- tetragonal C4ScTa4 (space group I4/m, no. 87): DFT (r2SCAN) elastic stiffness C11 455 GPa, elastic stiffness C12 121 GPa, elastic stiffness C13 119 GPa, elastic stiffness C33 606 GPa, elastic stiffness C44 153 GPa, elastic stiffness C66 179 GPa
- monoclinic In3SnSr2 (space group Cm, no. 8): DFT (r2SCAN) principal EFG component V_zz at the Sn site 8.02 ×10²¹ V/m², η of the EFG at Sn 0.69
- Sc5RhAg4 (space group P4/mmm): DFT (r2SCAN) maximum ρλ over the transport axes 14.1 ×10⁻¹⁶ Ω m²
- orthorhombic InNOZn (space group Pca21, no. 29): derived from HSE06, and from the study of doping limits (r2SCAN, against HSE06's band edges) energy difference between the n-type and p-type doping limits 1.01 eV
- monoclinic AcP4PaSr2 (space group P2/m, no. 10): r2SCAN+rVV10 mean Sr Bader volume 19.9 Å3, mean Ac Bader volume 25.0 Å3, mean Pa Bader volume 21.2 Å3, mean P Bader volume 34.3 Å3
- tetragonal CaGe3Mg4 (space group P4/mmm, no. 123): PET-OMAD-S (machine-learned potential) formation enthalpy -0.4 eV/atom
- orthorhombic BiF11La2 (space group Ibam, no. 72): DFT (r2SCAN) convex hull distance ΔE_hull 93 meV per atom, cohesive energy of the solid 4.73 eV/atom, mass per unit volume 4.65 g/cm^3, ΔH_f (incl. SOC) -3.276 eV/atom
- monoclinic Pd3YZn9 (space group C2/m, no. 12): DFT (r2SCAN) bulk elastic modulus 112 GPa
- monoclinic F2NiS6 (space group C2/m, no. 12): r2SCAN+rVV10 MFA critical temperature T_c 47 K, Curie-Weiss temperature θ_CW -47 K, total magnon bandwidth W_mag 12 meV, speed of the fastest magnons 6.4 km s⁻¹
- Zr3CoGe3 (space group C2/m): DFT (r2SCAN) PDOS(E_F) of zirconium 4d orbitals per eV per atom of Zr 0.57, PDOS(E_F) of cobalt 3d orbitals per eV per atom of Co 0.80, PDOS(E_F) of germanium 4s orbitals per eV per atom of Ge 0.009, PDOS(E_F) of germanium 4p orbitals per eV per atom of Ge 0.11
- monoclinic F5FeZn (space group P21/c, no. 14): r2SCAN+U electron density-of-states effective mass 47 m_0, effective density of states in the conduction band at room temperature 8e+21 cm⁻³, separation between the lowest conduction band and the next one of the same spin 0.00 eV, m_h 5.2 m_0, m_h* (DOS) 5.4 m_0, effective density of states for holes at room temperature 3.1e+20 cm⁻³
- Ba2LaTaO6 (space group R-3): ωB97X computed min. direct gap 10.40 eV
- orthorhombic Ba3Sn4Zn4 (space group Immm, no. 71): DFT (r2SCAN) absorption cross section per unit volume of a small sphere in water from 400 to 700 nm 14 μm²/μm³, absorption cross section per unit volume of a small sphere in water from 700 to 1350 nm 4.6 μm²/μm³
- orthorhombic ordered Sr0.5Ca0.5PdAl2 (space group Amm2, no. 38): DFT (r2SCAN) wavelength of the reflectance dip 520 nm, reflectance at the dip minimum 42 %
- tetragonal Ca2Rh4Sb3Zn (space group P-4m2, no. 115): DFT (r2SCAN) bandwidth of hyperbolic dispersion 0.00 eV, mean imaginary part of the interband dielectric function from 800 to 2500 nm 33
- tetragonal AgS2Y (space group P-421m, no. 113): DFT (r2SCAN) bulk elastic modulus 71 GPa
- tetragonal Co8Ni23Ru (space group P4/mmm, no. 123): DFT (r2SCAN) V/N 11 Å³/atom
- rhombohedral Er3K3S8Zr (space group R-3m, no. 166): r2SCAN+rVV10 (remark: 4f levels left out) convex hull distance ΔE_hull 0.0 meV per atom, mass per unit volume 4.13 g/cm^3
- cubic AlF6La (space group Fm-3m, no. 225): r2SCAN shifted to the HSE06 gap optical absorption edge at 10 μm⁻¹ (direct transitions only) 9.45 eV, direct absorption coefficient at 589 nm 0.00 per μm, ideal solar cell efficiency for a 0.5 μm thick absorber with direct absorption only 0.0 %
- hexagonal GdRh3 (space group P63/mmc, no. 194): DFT (r2SCAN) elastic stiffness C11 273 GPa, elastic stiffness C12 152 GPa, elastic stiffness C13 111 GPa, elastic stiffness C33 302 GPa, elastic stiffness C44 56.4 GPa
- monoclinic Mn2S6Sn (space group C2/m, no. 12), T/K = 300: r2SCAN+rVV10 median speed of the phonons responsible for heat conduction along the easiest heat-flow direction 2.5 km s⁻¹, median relaxation time of heat-carrying phonons along the highest-κ direction 14 ps
- trigonal BaGaSb (space group P3m1, no. 156): r2SCAN+rVV10 hydrostatic pressure coefficient of the energy gap -13.5 meV/GPa, computed band-gap deformation potential dE_g/d ln V 0.54 eV, computed hydrostatic deformation potential of the lowest direct gap (dE/d ln V) 0.66 eV, bulk modulus −V(∂P/∂V) 39.6 GPa
- BiSiF7 (space group P21), holes: r2SCAN+SOC Seebeck coefficient at room temperature and a carrier concentration of 1e+18 cm⁻³ 651 μV K⁻¹, Seebeck coefficient at room temperature and a carrier concentration of 1e+19 cm⁻³ 452 μV K⁻¹, Seebeck coefficient at room temperature and a carrier concentration of 1e+20 cm⁻³ 256 μV K⁻¹, Seebeck coefficient at room temperature and a carrier concentration of 1e+21 cm⁻³ 82 μV K⁻¹
- B0.45Si0.32Zr0.23O1.291N0.323 glass: r2SCAN+rVV10 (remark: a learned potential made the glass) mean Born charge of B 2.26 e, mean Born charge of N -2.18 e, mean Born charge of O -1.91 e, mean Born charge of Si 3.45 e, mean Born charge of Zr 4.62 e